First-principles data

Cu<sub>7</sub>GaSi<sub>2</sub> (I4/mmm, #139) / DFT-r2SCAN / ε″ (interband, 0.5 eV) 44 / ε″ (interband, 0.75 eV) 66 / ε″ (interband, 1 eV) 38 / ε″ (interband, 1.25 eV) 26 / ε″ (interband, 1.5 eV) 12 / ε″ (interband, 2 eV) 3.8
Au<sub>2</sub>P<sub>3</sub> (C2/m, #12) / DFT-r2SCAN / ε″ (interband, 0.5 eV) 1.7 / ε″ (interband, 0.75 eV) 2.2 / ε″ (interband, 1 eV) 3.5 / ε″ (interband, 1.25 eV) 7.7 / ε″ (interband, 1.5 eV) 9.7 / ε″ (interband, 2 eV) 13
PdBi<sub>4</sub> (P4/nbm, #125) / r²SCAN+rVV10 / ε″ (interband, 3 eV) 20 / ε″ (interband, 5 eV) 5.1
YNi<sub>2</sub>Si (P6<sub>3</sub>/mmc, #194) / DFT-r2SCAN / ε″ (interband, 3 eV) 7.8 / ε″ (interband, 5 eV) 7.1
Hf<sub>3</sub>Ag<sub>2</sub> (I4/mmm, #139) / DFT-r2SCAN / ε″ (interband, 0.5 eV) 71 / ε″ (interband, 0.75 eV) 38 / ε″ (interband, 1 eV) 22 / ε″ (interband, 1.25 eV) 16 / ε″ (interband, 1.5 eV) 18 / ε″ (interband, 2 eV) 24
KNi(CO<sub>3</sub>)<sub>2</sub> (R-3, #148) / r²SCAN+U / ε″ (interband, 0.5 eV) 9.0 / ε″ (interband, 0.75 eV) 1.3 / ε″ (interband, 1 eV) 0.89 / ε″ (interband, 1.25 eV) 1.2 / ε″ (interband, 1.5 eV) 1.0 / ε″ (interband, 2 eV) 1.1
YHf2P3 (P-3m1) / DFT-r2SCAN / ε″ (interband, 3 eV) 9.6 / ε″ (interband, 5 eV) 9.8
YNi<sub>6</sub>Zn<sub>6</sub> (Immm, #71) / DFT-r2SCAN / ε″ (interband, 0.5 eV) 98 / ε″ (interband, 0.75 eV) 53 / ε″ (interband, 1 eV) 45 / ε″ (interband, 1.25 eV) 35 / ε″ (interband, 1.5 eV) 30 / ε″ (interband, 2 eV) 18
PdAu6Zn (I4/mmm) / DFT-r2SCAN / ε″ (interband, 3 eV) 8.5 / ε″ (interband, 5 eV) 5.2
ZrAl<sub>2</sub>Si (I4/mmm, #139) / DFT-r2SCAN / ε″ (interband, 3 eV) 28 / ε″ (interband, 5 eV) 12
TiTa<sub>2</sub>Ge<sub>2</sub> (P4/mbm, #127) / DFT-r2SCAN / ε″ (interband, 0.5 eV) 67 / ε″ (interband, 0.75 eV) 52 / ε″ (interband, 1 eV) 43 / ε″ (interband, 1.25 eV) 32 / ε″ (interband, 1.5 eV) 31 / ε″ (interband, 2 eV) 22
Hf3Mo2Zn (Cmmm) / DFT-r2SCAN / ε″ (interband, 3 eV) 21 / ε″ (interband, 5 eV) 11